DFT results

Crystal & Space group & Case & Functional & Remark & Result \\
\hline
Ni3Sn-type Ti$_3$In & - & Cd dopant on an In site (CdIn), 1/6 substitution & MS-B86bl & - & electronic DOS in a window of about ±0.4 eV centered on the Fermi energy 1.232 states/eV per atom \\
Y3PdAg2 & P-3m1 & - & optB88-vdW & - & electronic DOS in a window of about ±0.4 eV centered on the Fermi energy 0.745 states/eV per atom \\
Nb1 O8 Ti2 W1 & Pmmm & Hf$_\text{Ti}$ center (site 1 of 2), 1 in 6 & DFT (r2SCAN) & - & electronic DOS in a window of about ±0.4 eV centered on the Fermi energy 0.513 states/eV per atom \\
Zr2Ti3O5 & C2/m & - & DFT (r2SCAN) & - & electronic DOS in a window of about ±0.4 eV centered on the Fermi energy 0.404 states/eV per atom; excess enthalpy over a mechanical mixture of C2/m TiO and C2/m ZrO 63.30 meV atom⁻¹ \\
TiMo$_3$S$_6$Te$_2$ & #156 & +1.6% (0001) biaxial strain & rev-vdW-DF2 & - & electronic DOS in a window of about ±0.4 eV centered on the Fermi energy 0.253 states/eV per atom; strain energy per atom 6.242 meV atom⁻¹; half-trace of the in-plane stress tensor (compression negative) 3.240 GPa \\
CaNi$_4$Sn$_2$ & #140 & Ga dopant on a Sn site (GaSn), 1/8 substitution & DFT-PBEsol & - & electronic DOS in a window of about ±0.4 eV centered on the Fermi energy 0.689 states/eV per atom \\
Y$_6$As$_2$Sb$_3$Bi & #2 & neutral Bi-on-Sb antisite (BiSb) (site 1 of 2), 36-atom simulation cell & DFT-PBEsol & - & electronic DOS in a window of about ±0.4 eV centered on the Fermi energy 0.169 states/eV per atom \\
Zr4C2SiSn & P-6m2 & neutral C vacancy, 32-atom cell & DFT-PBEsol & - & electronic DOS in a window of about ±0.4 eV centered on the Fermi energy 0.439 states/eV per atom \\
NaZr$_2$AsTe$_2$ & #166 & - & DFT-PBEsol & - & electronic DOS in a window of about ±0.4 eV centered on the Fermi energy 0.305 states/eV per atom \\
CGe$_{13}$Si$_2$ & #156 & +1% (0001) biaxial strain & hybrid DFT (HSE06) & - & electronic DOS in a window of about ±0.4 eV centered on the Fermi energy 0.040 states/eV per atom \\
Rh3Ga4 & R-3m & neutral Rh vacancy (11-fold site), 28-atom cell & hybrid DFT (HSE06) & - & electronic DOS in a window of about ±0.4 eV centered on the Fermi energy 0.303 states/eV per atom \\
Ta$_5$Rh & #123 & - & vdW-DF2 & - & electronic DOS in a window of about ±0.4 eV centered on the Fermi energy 0.928 states/eV per atom \\
ScPtPdZn & #119 & - & BEEF-vdW & - & electronic DOS in a window of about ±0.4 eV centered on the Fermi energy 0.462 states/eV per atom \\
HfMnCu$_3$Zn & #160 & - & LAK & not the ground state & electronic DOS in a window of about ±0.4 eV centered on the Fermi energy 0.548 states/eV per atom; degree of spin polarisation around E$_F$ -46.51 %; highest spin magnetic moment among all atomic sites 3.700 μB \\
rock-salt HfN & #225 & Rh dopant on a Hf site (RhHf), 1/16 substitution & DFT (r2SCAN) & - & electronic DOS in a window of about ±0.4 eV centered on the Fermi energy 0.298 states/eV per atom; degree of spin polarisation around E$_F$ -1.21 %; net spin magnetic moment per cell 2.197 μB; highest spin magnetic moment among all atomic sites 1.451 μB \\
Au$_{12}$CuIn$_3$ & #123 & - & r2SCAN+rVV10 & - & electronic DOS in a window of about ±0.4 eV centered on the Fermi energy 0.305 states/eV per atom \\